First-principles data

Within r²SCAN, Ti3In3Al2 (space group P-62m) is found to have a lattice parameter a of 7.424 Å, a length of lattice vector c of 3.096 Å, a calculated density of 6.091 g cm⁻³ and an avg. NN distance r_NN of 2.792 Å.

Within HSE, CaLaMgNbO6 (space group Cm) is found to have an optical dielectric constant of 4.12, an index of refraction of 2.03, a Δn of 0.036, a normal-incidence reflectance below the band gap of 0.115 and an electronic polarizability of 15.0 Å³ per formula unit.

YPtZn (space group Pnma) was studied in r²SCAN, where its heat of formation equals -1.04 eV per atom.

Within r2SCAN+SOC, hole carriers in CoAuS2 (space group P63/mmc) (remark: The undoped crystal's own electrons and holes change the coefficient by 10 μV/K or more up to 10¹⁹ per cm³ at 600 K and up to 10²⁰ at 900 K, and the second set's often at heavier doping and lower temperature too. Those values, of which some even have their sign reversed, hang on the gap, and on giving electrons and holes the same relaxation time. r2SCAN usually makes a gap too narrow. HSE06 gives these bands a gap of 1.17 eV) is found to have a Seebeck coefficient α for a doping density of 1e+18/cm³ at 300 K of 511 uV/K, a Seebeck coefficient α for a doping density of 1e+19/cm³ at 300 K of 316 uV/K and a Seebeck coefficient α for a doping density of 1e+20/cm³ at 300 K of 144 uV/K.